First-principles data

According to r²SCAN, monoclinic Sc<sub>3</sub>Re<sub>2</sub>Si<sub>4</sub> (C2/c) (remark: metallic, and in good metals electrons carry most of the heat) has a B/G of 1.74, a longitudinal wave velocity of 6.16 km/s, a speed of sound (transverse waves) of 3.52 km/s, an average speed of sound of 3.91 km/s, a Debye temp. of 460 K and a minimal lattice thermal conductivity (k<sub>min</sub>) of 1.1 W m-1 K-1.
At the r²SCAN level, tetragonal NiAl<sub>2</sub> (I4/mmm) (remark: metallic, and in good metals electrons carry most of the heat) shows a B/G of 1.60, a longitudinal wave velocity of 7.38 km/s, a speed of sound (transverse waves) of 4.31 km/s, an average speed of sound of 4.78 km/s, a Debye temp. of 578 K and a minimal lattice thermal conductivity (k<sub>min</sub>) of 1.5 W m-1 K-1.
According to r²SCAN, tetragonal Zr<sub>6</sub>InGa (P4/mmm) (remark: metallic, and in good metals electrons carry most of the heat) has a B/G of 1.86, a longitudinal wave velocity of 4.96 km/s, a speed of sound (transverse waves) of 2.77 km/s, an average speed of sound of 3.09 km/s, a Debye temp. of 331 K and a minimal lattice thermal conductivity (k<sub>min</sub>) of 0.76 W m-1 K-1.
According to r²SCAN, trigonal YSc<sub>2</sub>P<sub>3</sub> (P-3m1) (remark: metallic, and in good metals electrons carry most of the heat) has a B/G of 1.46, a longitudinal wave velocity of 7.06 km/s, a speed of sound (transverse waves) of 4.22 km/s, an average speed of sound of 4.67 km/s, a Debye temp. of 511 K and a minimal lattice thermal conductivity (k<sub>min</sub>) of 1.2 W m-1 K-1.
At the r²SCAN level, monoclinic Rb<sub>3</sub>Ba<sub>2</sub>NpO<sub>6</sub> (C2/m) shows a B/G of 2.06, a longitudinal wave velocity of 4.00 km/s, a speed of sound (transverse waves) of 2.17 km/s, an average speed of sound of 2.42 km/s, a Debye temp. of 264 K and a minimal lattice thermal conductivity (k<sub>min</sub>) of 0.62 W m-1 K-1.
According to r2SCAN+U, rhombohedral CaMn<sub>2</sub>ZrO<sub>6</sub> (R3) has a B/G of 2.18, a longitudinal wave velocity of 6.95 km/s, a speed of sound (transverse waves) of 3.71 km/s, an average speed of sound of 4.14 km/s, a Debye temp. of 545 K and a minimal lattice thermal conductivity (k<sub>min</sub>) of 1.6 W m-1 K-1.
At the r²SCAN level, monoclinic Mg<sub>8</sub>AgZn<sub>2</sub> (C2/m) (remark: metallic, and in good metals electrons carry most of the heat) shows a B/G of 1.89, a longitudinal wave velocity of 4.97 km/s, a speed of sound (transverse waves) of 2.77 km/s, an average speed of sound of 3.08 km/s, a Debye temp. of 339 K and a minimal lattice thermal conductivity (k<sub>min</sub>) of 0.80 W m-1 K-1.
According to r²SCAN, orthorhombic KBi(SO<sub>4</sub>)Cl<sub>2</sub> (P2<sub>1</sub>2<sub>1</sub>2<sub>1</sub>) has a B/G of 1.86, a longitudinal wave velocity of 3.23 km/s, a speed of sound (transverse waves) of 1.81 km/s, an average speed of sound of 2.01 km/s, a Debye temp. of 221 K and a minimal lattice thermal conductivity (k<sub>min</sub>) of 0.52 W m-1 K-1.